Computed values

r²SCAN+U+rVV10 run on Cs2LiMoCl6 in R-3m finished: electron DOS mass m_de = 4.1 m0, N_c at 300 K = 2.1e+20 cm⁻³, energy offset of the next same-spin conduction band = 0.06 eV, valence-band hole effective mass = 7.2 m0, effective hole mass for density of states calculations = 6.1 m0, effective density of states in the valence band at 300 K = 3.8e+20 cm⁻³